DFT results

crystal  symmetry  method  main component Vzz of the EFG tensor at Ba [×10²¹ V/m²]  asymmetry parameter of the electric field gradient at Ba  abs(CQ) for Ba [MHz]  highest Ba NQR frequency [MHz]  main component Vzz of the EFG tensor at Hf [×10²¹ V/m²]  asymmetry parameter of the electric field gradient at Hf
monoclinic BaHf(PO4)2  C2/m  r2SCAN meta-GGA  -7.33  0.24  41.8  21.1  -15.6  0.39